| crystal | symmetry | case | method | result |
|---|---|---|---|---|
| CuAlZrS₄ | Imma | - | r2SCAN meta-GGA | electrons per atom (filled shells, Cu 3d) 9.7; band centre from the valence band top (filled shells, Cu 3d) -1.62 eV; electrons per atom (filled shells, Al 3p) 1.7; electrons per atom (filled shells, Zr 4d) 2.5; electrons per atom (filled shells, S 3p) 4.7; band centre from the valence band top (filled shells, S 3p) -3.44 eV |
| Mg₂ZnS₃ | Cc | evaluated at temperature T = 300 K | r2SCAN meta-GGA | lattice thermal conductivity within one 100 nm grain (a) 6.5 W/(m K); lattice thermal conductivity within one 100 nm grain (b) 5.7 W/(m K); lattice thermal conductivity within one 100 nm grain (c) 6.8 W/(m K) |
| In2B2PAs3 | Cm | -1.5% biaxial strain in the (010) plane | HSE06 hybrid DFT | computed smallest direct gap 0.438 eV |
| Sr2Pt4SnGeSi2 | P-4m2 | - | r2SCAN meta-GGA | density of states within about 0.2 eV of the Fermi level 0.400 states/eV per atom |